DFT results

r²SCAN+rVV10 predicts that Fm-3m Mg2Ge(111) on Fm-3m Rb2SnCl6(111) has an interfacial work of separation of 0.628 J/m² and a shortest interfacial contact distance of 2.28 Å.
r²SCAN+rVV10 predicts that CaCN2 (01-12) covered by Sr2SnS4 (100) has an interfacial work of separation of 0.52 J/m², a shortest interfacial contact distance of 2.60 Å and a potential step due to the interface dipole of -0.20 eV.
r²SCAN+rVV10 gives P21 HfZrO4(001) [ferroelectric hafnia (100)] on R-3m GeSb2Te4(0001) an interfacial work of separation of 0.334 J/m², a shortest interfacial contact distance of 3.17 Å and a potential step due to the interface dipole of 0.212 eV.
r²SCAN+rVV10 predicts that HgF2 (110) covered by AlAs (110) has an interfacial work of separation of 3.03 J/m² and a shortest interfacial contact distance of 1.71 Å.
r²SCAN+rVV10 predicts that Si (100) covered by BaSrTi2O6 (110) [perovskite (100)] has an interfacial work of separation of 1.58 J/m² and a shortest interfacial contact distance of 1.71 Å.
r²SCAN+rVV10 gives CuGaS2 (110) covered by ScAlO3 (001) an interfacial work of separation of 1.36 J/m², a shortest interfacial contact distance of 1.87 Å and a potential step due to the interface dipole of -0.681 eV.
r²SCAN+rVV10 gives RbBr (100) covered by Ni3P (110) (remark: this method failed a lab check: work of separation) an interfacial work of separation of 0.417 J/m².
r²SCAN+rVV10 gives TiW (110) [bcc (110)] covered by ThN (110) an interfacial work of separation of 3.16 J/m², a shortest interfacial contact distance of 2.08 Å and a V_CPD of -1.57 eV.
r²SCAN+rVV10 gives the interface between Ru (0001) and Ga2O3 (100) (β-gallia structure) (remark: this method failed a lab check: a work of adhesion's change between two substrates) an interfacial work of separation of 1.00 J/m², a metal–substrate work of adhesion Wa (not exceeding 2σ_metal) of 1.00 J/m² and a contact angle θ of 134 deg.
r²SCAN+rVV10 predicts that Ta2N (11-2-1) covered by Ta2C (01-11) has an interfacial work of separation of 5.59 J/m², a shortest interfacial contact distance of 2.16 Å and a V_CPD of 0.248 eV.
r²SCAN+rVV10 gives SnSe (100) [Pnma] covered by AlAs (110) an interfacial work of separation of 0.339 J/m², a shortest interfacial contact distance of 2.50 Å and a potential step due to the interface dipole of 0.572 eV.
r²SCAN+rVV10 predicts that Imma Zn2SnO4(100) [spinel (110)] on F-43m BeSe(110) has an interfacial work of separation of 1.41 J/m², a shortest interfacial contact distance of 1.54 Å and a potential step due to the interface dipole of -0.284 eV.
r²SCAN+rVV10 gives P4/nmm ThOTe(001) on I41/amd TbPO4(110) an interfacial work of separation of 0.26 J/m², a shortest interfacial contact distance of 3.12 Å and a potential step due to the interface dipole of -0.38 eV.
r²SCAN+rVV10 predicts that Hf5Si3 (10-10) covered by Yb (110) has an interfacial work of separation of 2.27 J/m², a shortest interfacial contact distance of 2.82 Å and a V_CPD of -1.71 eV.
r²SCAN+rVV10 predicts that NdSb (100) covered by HfMo2 (111) has an interfacial work of separation of 2.43 J/m², a shortest interfacial contact distance of 2.70 Å and a V_CPD of 0.79 eV.
r²SCAN+rVV10 predicts that NiB (110) covered by Fe3Al2Si4 (010) has an interfacial work of separation of 3.16 J/m², a shortest interfacial contact distance of 2.17 Å and a V_CPD of -1.01 eV.
r²SCAN+rVV10 predicts that Dy2O3 (110) covered by cubic CdS (110) has an interfacial work of separation of 0.761 J/m², a shortest interfacial contact distance of 2.17 Å and a potential step due to the interface dipole of 1.63 eV.
r²SCAN+rVV10 predicts that Pm-3n W(100) on Cmcm BaPd(010) has an interfacial work of separation of 2.16 J/m², a shortest interfacial contact distance of 2.63 Å and a V_CPD of 2.97 eV.
r²SCAN+rVV10 predicts that LaMg3 (110) covered by Li (110) has an interfacial work of separation of 1.28 J/m², a shortest interfacial contact distance of 2.88 Å and a V_CPD of -0.373 eV.
r²SCAN+rVV10 predicts that the interface between Au (001) and V-terminated SrVO3 (001) (cubic perovskite structure) has an interfacial work of separation of 1.03 J/m², a metal–substrate work of adhesion Wa (not exceeding 2σ_metal) of 1.03 J/m², a contact angle θ of 105 deg and an interface distance d_int of 2.62 Å.
r²SCAN+rVV10 gives ScPt (110) covered by Na (110), coincidence cell 2 an interfacial work of separation of 1.03 J/m², a shortest interfacial contact distance of 2.90 Å and a V_CPD of -0.791 eV.
r²SCAN+rVV10 gives F-43m InAs(110) on P-3m1 CaMg2Bi2(0001) an interfacial work of separation of 0.72 J/m² and a shortest interfacial contact distance of 2.56 Å.
r²SCAN+rVV10 predicts that the interface between Cd (0001) and MoSi2 (110) (molybdenum disilicide structure) has an interfacial work of separation of 1.37 J/m², a metal–substrate work of adhesion Wa (not exceeding 2σ_metal) of 0.92 J/m², a contact angle θ of 0 deg and an interface distance d_int of 2.64 Å.
r²SCAN+rVV10 predicts that BeTe (100) covered by BaO (100), coincidence cell 2 has an interfacial work of separation of 1.71 J/m², a shortest interfacial contact distance of 1.50 Å and a potential step due to the interface dipole of -3.78 eV.